Calculated properties

CoHfTe2 (cobalt hafnium telluride) (space group Cmce); r2SCAN+rVV10; sizes of spin moments (with spin-orbit coupling, Co): 1.16 μB